Simulation summary

Ni2AsSe [P-6m2] / DFT-r2SCAN / conventional cell volume (Z = 1) 58.76 Å³ / volume per atom 14.69 Å³
Cu3Sb [P63/mmc] / DFT-r2SCAN / conventional cell volume 116.6 Å³ / number of formula units Z 2
La5Si3 [I4/mcm, tetragonal] / BLYP / conventional cell volume 955.5 Å³ / number of formula units Z 4
Fr4Na4SeTe3 [I4mm, tetragonal] / PET-MAD-S 1.6 (machine-learned potential) / conventional cell volume (24 atoms) 954.9 Å³
Ga2Os [I4/mmm, tetragonal] / PET-OMAD-S (machine-learned potential) / conventional cell volume (Z = 2) 83.91 Å³ / volume per atom 13.98 Å³
L12 LuPt3 [Pm-3m] / BEEF-vdW / conventional cell volume (Z = 1) 69.56 Å³ / volume per atom 17.39 Å³
AgLiSe3SiTeZn [P1, triclinic] / HISS+SOC / conventional cell volume 196.4 Å³ / number of atoms in the cell 8
AlSc6Sn [P4/mmm, tetragonal] / DFT-r2SCAN / conventional cell volume 179.9 Å³ / number of atoms in the cell 8
CK2P2 [I4/mmm, tetragonal] / SevenNet-0 (machine-learned potential) / conventional cell volume (Z = 2) 426.4 Å³
BaHfO6SrZr [Pmmm, orthorhombic] / r2SCAN+D3(BJ)-ATM / conventional cell volume (10 atoms) 143.4 Å³
Ge2Ru3 [I4/mmm, tetragonal] / DFT-r2SCAN / conventional cell volume 136.4 Å³ / number of atoms in the cell 10 / volume per atom 13.64 Å³
BiCu4O32W8Y3 [C2, monoclinic] / DFT-HSE06 / conventional cell volume (Z = 2) 1210 Å³
AuCoSn4 [P4/mmm, tetragonal] / DFT-r2SCAN / conventional cell volume 132.9 Å³ / number of atoms in the cell 6
CoNa2O4Sc [P2/m, monoclinic] / MACE-MPA-0 (machine-learned potential) / conventional cell volume (8 atoms) 89.62 Å³
CoIr2Ni2OsPt4 [P4/mmm, tetragonal] / DFT-r2SCAN / conventional cell volume (Z = 1) 137.1 Å³
CuNiRh2 [I-4m2, tetragonal] / DFT-r2SCAN / conventional cell volume (8 atoms) 99.52 Å³ / volume per atom 12.44 Å³
BaPdSiZn2 [I4mm, tetragonal] / DFT-HSE06 / conventional cell volume (Z = 2) 209.8 Å³ / volume per atom 20.98 Å³
Sc2Si [P63/mmc, hexagonal] / vdW-DF-cx / conventional cell volume 112.4 Å³ / number of atoms in the cell 6
hcp tantalum / PET-OMat-S (machine-learned potential) / conventional cell volume 37.53 Å³ / number of atoms in the cell 2
Zr3Ti4 [P63/m] / DFT-r2SCAN / conventional cell volume 279.6 Å³ / number of atoms in the cell 14
AlCa2Cu3Pb4 [P-4m2, tetragonal] / DFT-r2SCAN / conventional cell volume (10 atoms) 233.6 Å³
B4Co3FeY2 [C222, orthorhombic] / MACE-MPA-0 (machine-learned potential) / conventional cell volume (Z = 2) 239.7 Å³
Cl8O2P2 [P-1, triclinic] / r2SCAN+D4 / conventional cell volume (Z = 1) 314.5 Å³
F6NiSr2 [P42/mnm, tetragonal] / r2SCAN+U / conventional cell volume (18 atoms) 292.1 Å³